Simulation summary

formula & space group & case & method & bulk modulus [GPa] \\
\hline
CaLaCuTe2Se & Cmcm, orthorhombic & - & r²SCAN+rVV10 & 48 \\
In3Ga3AlP7 & R3m, rhombohedral & - & DFT (PBEsol) & 75 \\
Li3CrO3H3 & R3, rhombohedral & at the lattice parameters of Li3MoO3H3 & DFT (PBEsol) & 24 \\
Lu(SeO3)Cl & Pnma, orthorhombic & - & r2SCAN meta-GGA & 48 \\
Y2Si3 & Cmcm, orthorhombic & - & r2SCAN meta-GGA & 94 \\
EuHfF7 & P21, monoclinic & - & r²SCAN+rVV10 & 34 \\
LaAu6Zn6 & Immm & - & r2SCAN meta-GGA & 108 \\
ScPdSi & Pnma & - & r2SCAN meta-GGA & 135 \\
Y2SbAs & P63/mmc, hexagonal & - & r²SCAN+rVV10 & 74 \\
IrSn & R-3m & - & r2SCAN meta-GGA & 173 \\
Cu7Ag & P4/mmm, tetragonal & - & r2SCAN meta-GGA & 153 \\
Co3Ge & Cmcm, orthorhombic & - & r2SCAN meta-GGA & 193 \\
Sc4ZrZn & P4/mmm, tetragonal & - & PET-MAD-S 1.6 (machine-learned potential) & 55 \\
Ti2PtP2 & P63/mmc, hexagonal & - & r2SCAN meta-GGA & 160 \\
Ti4Ta2Sn3C4 & R3m, rhombohedral & - & r2SCAN meta-GGA & 161 \\
Nb12RhGe3 & Fm-3, cubic & - & r2SCAN meta-GGA & 189 \\